[r2SCAN+rVV10] Ga4Te3S in P63mc: total magnetic moment = 0.00 μB per formula unit
[r2SCAN+rVV10] CdSeS in P213: total magnetic moment = 0.00 μB per formula unit
[r2SCAN+rVV10] As2Se3 in P21: total magnetic moment = 0.00 μB per formula unit
[DFT (PBEsol)] MnVFe10 in C2/m (remark: doubtful; another spin order may be lower): total magnetic moment = 20.78 μB per formula unit